We ran r2SCAN on CaSc<sub>4</sub>Ni<sub>5</sub> (space group P4/mmm, No. 123) and found that its interband part of Im ε(ω) at a photon energy of 3 eV is 11 and its interband part of Im ε(ω) at a photon energy of 5 eV is 9.6.
We ran r2SCAN on Au8In2Ge (space group Immm) and found that its interband part of Im ε(ω) at a photon energy of 3 eV is 9.1 and its interband part of Im ε(ω) at a photon energy of 5 eV is 4.9.
We ran r2SCAN on La3CoIn (space group C2/m) and found that its interband part of Im ε(ω) at a photon energy of 3 eV is 12 and its interband part of Im ε(ω) at a photon energy of 5 eV is 5.2.
We ran r2SCAN on Cs2Au3H6 (space group C2/m) and found that its interband part of Im ε(ω) at a photon energy of 0.5 eV is 0.00, its interband part of Im ε(ω) at a photon energy of 0.75 eV is 0.00, its interband part of Im ε(ω) at a photon energy of 1 eV is 0.00, its interband part of Im ε(ω) at a photon energy of 1.25 eV is 0.00, its interband part of Im ε(ω) at a photon energy of 1.5 eV is 0.18 and its interband part of Im ε(ω) at a photon energy of 2 eV is 0.88.